Simulation summary

Crystal & Space group & Theory & Phonon heat capacity at 298 K in the harmonic approximation (r2SCAN+U) [J/(mol K)] \\
\hline
CaF6Ni & No. 148 & r2SCAN+U, harmonic, at constant volume & 159.2 \\